First-principles data

Formula	Space group	Functional	Mean Bader atomic volume of vanadium [Å³]	Mean Bader atomic volume of palladium [Å³]	Mean Bader atomic volume of platinum [Å³]
VPd5Pt2	Pbam	DFT (r2SCAN)	9.5	14.7	17.4